DFT results

DFT (r2SCAN) run on Ta5C3N3 (space group P-31m) finished: magnetic moment per formula unit = 0.00 μB
DFT (r2SCAN) run on NbSbO4 (space group P-1) finished: magnetic moment per formula unit = 0.00 μB